GGA-PBEsol gives CuAu₅Sn₄ (I4) a cell volume V of 404.6 Å³, a number of formula units Z of 2 and a volume per atom of 20.23 Å³. r2SCAN+rVV10 predicts that ZnVOF5 (I4mm) has a unit-cell volume of 222.1 Å³, a number of formula units Z of 2 and a volume per atom of 13.88 Å³. optB86b-vdW gives Zr₂TaNbGe₂ (P4̄m2) a unit-cell volume of 112.0 Å³, a number of formula units Z of 1 and a volume per atom of 18.67 Å³. LDA gives AlSb (F-43m) a conventional cell volume (8 atoms) of 227.3 Å³. r²SCAN predicts that Ba3CaMgSi2N6 (P-1) has a unit-cell volume of 434.2 Å³ and a number of formula units Z of 2. r²SCAN predicts that MgCdZn₂Se₄ (I4̄2m) has a conventional cell volume of 400.6 Å³, a number of formula units Z of 2 and a volume per atom of 25.04 Å³. vdW-DF-cx gives TiSiC₂ (R3m) a conventional cell volume (hexagonal axes, Z = 3) of 141.8 Å³ and a volume per atom of 11.82 Å³. GGA-PBEsol predicts that In₅NAs₃Sb (R3m) has a volume of the conventional unit cell (hexagonal axes) of 798.4 Å³ and a number of atoms in the cell of 30.